DFT results

Q: What does DFT-r2SCAN give for HfMo7 in Im-3m?
A: The colour CIELAB (L*) is 83, the colour CIELAB (a*) is 0.00, the colour CIELAB (b*) is 2 and the colour CIELAB (C*) is 2.

Task: estimate the DFT-r2SCAN result for orthorhombic Ca6RhAg5 in Cmmm, orthorhombic.
Answer: colour CIELAB (L*) 85, colour CIELAB (a*) -1, colour CIELAB (b*) 7 and colour CIELAB (C*) 7

Q: What does DFT-r2SCAN give for tetragonal Ta5RuPt4 in P4/mmm, tetragonal?
A: The colour CIELAB (L*) is 81, the colour CIELAB (a*) is -1, the colour CIELAB (b*) is 4 and the colour CIELAB (C*) is 4.

Task: estimate the DFT-r2SCAN result for cubic MgNiPtIn in F-43m, cubic.
Answer: colour CIELAB (L*) 78, colour CIELAB (a*) -3, colour CIELAB (b*) 1 and colour CIELAB (C*) 3

Q: What does DFT-r2SCAN give for orthorhombic TaVW3 in Cmcm, orthorhombic?
A: The colour CIELAB (L*) is 80, the colour CIELAB (a*) is 1, the colour CIELAB (b*) is 1 and the colour CIELAB (C*) is 2.

Q: What does DFT-r2SCAN give for tetragonal YNiSiC in P4/nmm, tetragonal?
A: The colour CIELAB (L*) is 70, the colour CIELAB (a*) is -3, the colour CIELAB (b*) is 2 and the colour CIELAB (C*) is 4.

Q: What does DFT-r2SCAN give for Zr2TaMo in P4mm?
A: The colour CIELAB (L*) is 79, the colour CIELAB (a*) is 0.00, the colour CIELAB (b*) is 1 and the colour CIELAB (C*) is 1.

Q: What does DFT-r2SCAN give for tetragonal YHfRu2 in P4/mmm, tetragonal?
A: The colour CIELAB (L*) is 74, the colour CIELAB (a*) is 1, the colour CIELAB (b*) is 8 and the colour CIELAB (C*) is 8.